{"formula": "C2H4N2Te2", "sg": "P21/c, #14", "xc": "rVV10", "conventional cell volume (20 atoms) [Å³]": 317.3}
{"formula": "GaIn3As3Sb", "sg": "Pm, #6", "xc": "BEEF-vdW", "cell volume [Å³]": 243.5, "number of atoms in the cell": 8}
{"formula": "ScHfTaO6 (scandium hafnium tantalum oxide)", "sg": "P42nm, #102", "xc": "r²SCAN", "cell volume [Å³]": 217.4, "number of atoms in the cell": 18}
{"formula": "Au2Mn4CN", "sg": "P-3m1, #164", "xc": "r²SCAN", "unit cell volume [Å³]": 102.2, "number of formula units Z": 1}